Calculations on Rb2ThSnS4 in P2/m with PBEsol yield a CBM effective mass of 0.81 m_0. Calculations on LaWMoSi2C in Pmmm with r2SCAN yield a modulus of elasticity in shear of 115 GPa, a modulus of elasticity in tension of 285 GPa, a Poisson ratio (ν) of 0.24, a crystallographic density Dx of 8.23 g/cc, a bulk modulus of 178 GPa and a universal anisotropy factor AU of 0.23. Calculations on Ba2LuTaS6 in P2_1/c with Meep, on r²SCAN with the gap of HSE06 yield an extinction ratio of the wire-grid polariser at a wavelength of 193 nm of 44.1 dB and a transmittance of the wire-grid polariser at a wavelength of 193 nm of 28 %. With r²SCAN+rVV10, we obtain for a random substitutional alloy of CdxMg1−xGeAs2 (x = 0.75) in I-42d a mixing enthalpy ΔH_mix of -0.2 meV/atom, an interaction parameter of mixing Ω_mix of -0.005 eV per shared site, a crystallographic density Dx of 5.24 g/cc and a volume in excess of the Vegard's law prediction of 0.0 %.